Simulation summary

With r²SCAN, we obtain for the (101) face of Nb4N5 [I4/m] (terminated by N over Nb) an outward shift δz of outer N atoms with respect to mid-slab of -0.11 Å.

Calculations on Hg3AsSe4I [P63mc] with r²SCAN+rVV10 (remark: without LO-TO splitting) yield an ω_max(Γ) of 274 1/cm.

With HSE, we obtain for the (110) face of CuCa2O3 [Immm] (terminated by Ca2CuO2 over O, from the bulk band edges) an E_vac − E_CBM of 1.45 eV.

With r²SCAN+U, we obtain for NiZnGeO4 [P4_122] a shortest Ge–O bond length of 1.86 Å, a shortest Zn–O bond length of 1.95 Å and a shortest Ni–O bond length of 2.03 Å.

With HSE, we obtain for CB electrons in Pr2O2Se [P-3m1] a thermopower S with 1e+18 carriers/cm³ at 900 K of -635 μV/K, a thermopower S with 1e+19 carriers/cm³ at 900 K of -438 μV/K, a thermopower S with 1e+20 carriers/cm³ at 900 K of -245 μV/K and a thermopower S with 1e+21 carriers/cm³ at 900 K of -95 μV/K.

With r²SCAN + SOC, we obtain for hole transport in Al4SrO7 [Pmn2_1] (remark: The holes are so heavy that they may hop rather than move in bands, which the calculation assumes) a largest ratio of power factor to scattering time at room temperature of 6.5 ×10¹⁰ W/(m K² s), a largest ratio of power factor to scattering time at 600 K of 7.9 ×10¹⁰ W/(m K² s) and a largest ratio of power factor to scattering time at 900 K of 8.5 ×10¹⁰ W/(m K² s).

Calculations on Tl3AuO6 [P-1] with r²SCAN yield an occupation n_6s per Tl atom of 0.8, an occupied Tl 6s band center relative to the Fermi level of -5.34 eV, an occupation n_6p per Tl atom of 0.7, an occupied Tl 6p band center relative to the Fermi level of -3.17 eV, an occupation n_5d per Au atom of 8.8 and an occupied Au 5d band center relative to the Fermi level of -3.83 eV.

Calculations on the V_Pd^0 defect in alpha-PdTi (Pd-rich conditions) with r²SCAN yield a formation energy without structural relaxation of 2.67 eV and a ΔM_tot of 0.0 μB.